Simulation summary

crystal	space group	system	method	remark	result
Rb4HfTe4	I-42m	-	DFT-PBEsol	-	G_Hill 5.78 GPa; E_Hill 15.23 GPa; c11 22.95 GPa; c12 9.30 GPa; c13 7.33 GPa
Co2MnGa	P4/mmm	relaxed from P4/mmm polymorph 1	SevenNet-l3i5 (machine-learned potential)	doubtful: it relaxed to a cell whose proportions differ from the given one's by over 8%	G_Hill 62.30 GPa; E_Hill 167.5 GPa; c11 224.5 GPa; c12 193.7 GPa; c13 138.6 GPa; c33 230.8 GPa